[r2SCAN] Mo5Mn (space group Cmmm): energy span of the magnon dispersion = 300 meV